First-principles data

spinel ZnSc<sub>2</sub>S<sub>4</sub>, Zn-on-Sc antisite by HSE06 hybrid DFT → E(+/-) - E<sub>VBM</sub> 0.27 eV, E<sub>CBM</sub> - E(+/-) 1.30 eV